Simulation summary

LiHSe in P4/nmm by r2SCAN+rVV10 => density 2.65 g/cm³, energy above competing phases 40 meV/atom, cohesive energy 2.91 eV/atom
Au₂SnIn in P3m1 by PBEsol => density 11.23 g/cm³, mean distance to the nearest neighbour 2.757 Å, lattice constant a 3.874 Å, lattice constant c 7.138 Å, mean distance from the Sn site to its 12 nearest neighbours 3.374 Å
CoMnO(AsO₄) in C2/c by PBE+U => density 4.54 g/cm³
Sr₂CdUO₆ in P2₁/c by r2SCAN => density 6.88 g/cm³, energy above competing phases 2 meV/atom, cohesive energy 5.69 eV/atom